Computed values

At the revPBE level, PtCoNi<sub>2</sub>Si<sub>4</sub> (Pm) shows a cell volume V of 104.9 Å³, a number of formula units Z of 1 and a volume per atom of 13.11 Å³.
According to DFT (LDA), Ga<sub>2</sub>SeS (P2/m) has a unit-cell volume of 178.1 Å³, a number of formula units Z of 2 and a volume per atom of 22.27 Å³.